When the manganese palladium germanide MnPd3Ge2 (space group Pnma, No. 62) is calculated with r2SCAN meta-GGA, the modulus of rigidity is 50 GPa and the Young's modulus E is 134 GPa.
We ran r2SCAN meta-GGA on intermetallic HoIrCu (space group Imma, No. 74) and found that its modulus of rigidity is 56 GPa and its Young's modulus E is 151 GPa.